Calculated properties

Within r²SCAN+rVV10 with HSE06 band edges, a S-for-F substitution (S$_{F}$) in NbOF$_{3}$ (Cmcm) (8g position, fractional coordinates 0.22, 0.29, 0.25, growth environment where the defect forms most readily) (remark: further charges may be stable) is found to have an E$_{f}$(q = -1, E$_{F}$ = E$_{VBM}$) of 5.70 eV.
A vacant Sb site (Va$_{Sb}$) in MgBa$_{3}$Sb$_{2}$O$_{9}$ (P6$_{3}$/mmc) (at the chemical potential limit most favorable to the defect) was studied in r²SCAN with HSE06 band edges, where its E$_{f}$(q = +2, E$_{F}$ = E$_{VBM}$) equals 1.75 eV, its E$_{f}$(q = +1, E$_{F}$ = E$_{VBM}$) equals 2.96 eV, its E$_{f}$(q = 0, E$_{F}$ = E$_{VBM}$) equals 4.20 eV, its E$_{f}$(q = -1, E$_{F}$ = E$_{VBM}$) equals 6.07 eV and its E$_{f}$(q = -2, E$_{F}$ = E$_{VBM}$) equals 8.64 eV.
Within r²SCAN with HSE06 band edges, H at an interstitial site (H$_{i}$) in calcite-type ZnCO$_{3}$ (at the chemical potential limit most favorable to the defect) is found to have an E$_{f}$(q = +1, E$_{F}$ = E$_{VBM}$) of -1.12 eV and an E$_{f}$(q = -1, E$_{F}$ = E$_{VBM}$) of 5.33 eV.
Within r²SCAN with HSE06 band edges, a Te-for-Sb substitution (Te$_{Sb}$) in half-Heusler PtTmSb (at the chemical potential limit most favorable to the defect) is found to have an E$_{f}$(q = +1, E$_{F}$ = E$_{VBM}$) of 0.53 eV and an E$_{f}$(q = 0, E$_{F}$ = E$_{VBM}$) of 1.14 eV.